Calculations on La5YGa6 [Cmmm] with r2SCAN yield a rigidity modulus of 31.0 GPa, a Young's modulus of 79.0 GPa, a Poisson's coefficient ν of 0.27, a ρ of 6.37 g/cm3, a K of 58.0 GPa and an A^U of 1.2.
Calculations on C38H40Cl6N6O2S2 [P-1] (at 0.5 GPa) with rVV10 yield a mh* (harmonic average over directions) of 0.917 mₑ.
With r2SCAN, we obtain for ordered Sc0.5Ga0.5N [R-3m] (-1% uniaxial strain along [0001]) (remark: doubtful: the pseudopotential, basis or grid may have caused an error) a min. optical phonon freq. at Γ (imag. as negative) of 157.7 cm^-1.
With HSE06, we obtain for Li3Zn2PtO6 [C2/m] a calculated single-spin-channel band gap of 4.13 eV.
Calculations on C5H5ClISb [P21/m] with DD-r²SCANH yield a calculated energy gap of 2.94 eV.
With CCSD(T) embedded in RPA+, we obtain for P migration by the interstitial mechanism in SiGe (ordered zinc-blende, charge +1) (remark: The region's orbitals weren't clearly set apart from the rest in both structures, so the two regions may not be alike; The program warned of embedding_orbital_count_uncertain) a 3D migration barrier of 0.42 eV.
Calculations on amorphous (SiO2)0.594(La2O3)0.143(BaO)0.263 with r²SCAN+rVV10 (remark: a learned potential made the glass) yield a mass density of 4.26 g/cm3.
Calculations on Bi2K4Zn [C2221] with r²SCAN+rVV10 yield a rate of change of the band gap with pressure of 137 meV/GPa, a calculated band gap volume deformation potential of -1.88 eV, a calculated hydrostatic deformation potential of the lowest direct gap (dE/d ln V) of -1.97 eV and a K of 13.7 GPa.
Calculations on Si on Sb's site in AlSnSbO6 [P-31c] with r²SCAN with HSE06 band edges (remark: further charges may be stable) yield a number of unpaired spins in charge state 0 of 1 and a number of unpaired spins in charge state -1 of 0.00.
Calculations on TaTi2 [P6/mmm] with r2SCAN yield a resistivity–mean free path product along the worst axis of 16.8 ×10⁻¹⁶ Ω m².
With r2SCAN, we obtain for Al2As2Cs2O9 [P-1] (at 300 K) a κph ∥ c of 0.80 W/(m·K).
With r²SCAN with HSE06's shift, we obtain for amorphous (GeO2)0.464(TiO2)0.298(Nb2O5)0.105(HfO2)0.133 (remark: a learned potential made the glass) a calculated optical band gap Eg from the Tauc plot of 4.57 eV and a refractive index n at λ = 633 nm of 1.981.